Within PET-OMat-S (machine-learned potential), HfWTi2O8 (space group Pmmm) is found to have a volume of the unit cell (Z = 1) of 140.2 Å³.
Within r²SCAN, Zr7Bi4 (space group C2/m) is found to have a unit cell volume (44 atoms) of 1070 Å³.
Within GGA-PBEsol, GeZnSi2O6 (space group P3m1) is found to have a unit cell volume of 102.3 Å³ and a number of formula units Z of 1.
CsLiTlCl3 (space group P21/m) was studied in r²SCAN+rVV10, where its unit cell volume equals 404.5 Å³ and its number of atoms in the cell equals 12.
SrSn2Se3 (space group P-3m1) was studied in GGA-PBEsol, where its cell volume (Z = 1) equals 167.4 Å³.
Within GGA-PBEsol, Pd2Zn (space group Pnma) is found to have a cell volume V (Z = 4) of 168.9 Å³.
YScAlIn3Te6 (space group P1) was studied in GGA-PBEsol, where its cell volume (Z = 2) equals 717.9 Å³.
Within PBE+D3(BJ), Pt2SSe3 (space group C2/m) is found to have a volume of the unit cell of 463.0 Å³, a number of formula units Z of 4 and a volume per atom of 19.29 Å³.